Calculated properties

## CuBSeS (I2$_{1}$2$_{1}$2$_{1}$)
r2SCAN meta-GGA results
electronic permittivity by r2SCAN: 8.35

## CaAlB$_{3}$O$_{7}$ (P3m1)
r2SCAN meta-GGA results
electronic permittivity by r2SCAN: 3.08

## LuScN$_{2}$ (R$\bar{3}$m)
r2SCAN meta-GGA results
electronic permittivity by r2SCAN: 10.76

## stannite Cu$_{2}$ZnSiTe$_{4}$ (I$\bar{4}$2m)
r2SCAN meta-GGA results
electronic permittivity by r2SCAN: 11.11

## Ga$_{3}$AsSe$_{3}$ (R3m)
r2SCAN meta-GGA results
electronic permittivity by r2SCAN: 8.65

## AgMg$_{2}$InSe$_{4}$ (Pmn2$_{1}$)
r2SCAN meta-GGA results
electronic permittivity by r2SCAN: 5.49

## MgZnS2 (I-42d)
r2SCAN meta-GGA results
electronic permittivity by r2SCAN: 4.50

## Ag$_{2}$MgTe$_{2}$ (P4$_{2}$/nmc)
r2SCAN meta-GGA results
electronic permittivity by r2SCAN: 7.84

## Na$_{2}$HfGeO$_{5}$ (Cmc2$_{1}$)
r2SCAN meta-GGA results
electronic permittivity by r2SCAN: 3.23